First-principles data

RhSn [P6/mmm] was studied in r²SCAN, where its ρ_calc equals 9.48 g/cm^3, its formation energy with respect to competing phases equals 18 meV atom⁻¹, its atomization energy per atom equals 4.82 eV/atom and its density of states at the Fermi level equals 0.27 per eV per atom.
VNiP [Pnma] was studied in a learned potential, quasi-harmonic to first order, on a structure that the potential relaxed and DFT didn't, where its α_L (directional avg., 300 K, ML potential) equals 9.1 ×10⁻⁶ K⁻¹, its mean α_L (ML potential, 300–1000 K) equals 10.1 ×10⁻⁶ K⁻¹, its Grüneisen parameter γ at 300 K (MLIP) equals 1.86, its MLIP-predicted isochoric thermal pressure coefficient at 300 K equals 5.73 MPa/K, its MLIP-predicted coefficient of thermal expansion α_a at 300 K equals 9.5 ×10⁻⁶ K⁻¹ and its coefficient of thermal expansion in the b direction at 300 K calculated with a machine learning interatomic potential equals 8.3 ×10⁻⁶ K⁻¹.